At the DFT (PBE) level, monoclinic TaNb₂PO₁₀ (Pm, monoclinic) shows a cell volume of 219.2 Å³, a number of formula units Z of 1 and a volume per atom of 15.65 Å³. At the rev-vdW-DF2 level, Ge3Pb2C3 (P-6m2) shows a cell volume V of 180.3 Å³ and a number of formula units Z of 1. According to Stillinger-Weber (force field), cubic ordered Zn₀.₇₅Hg₀.₂₅S (P4̄3m, cubic) has a volume of the unit cell of 169.3 Å³ and a number of atoms in the cell of 8. At the PBE+U level, orthorhombic NaVSiO₄ (Cmcm, orthorhombic) shows a unit cell volume of 311.6 Å³ and a number of formula units Z of 4.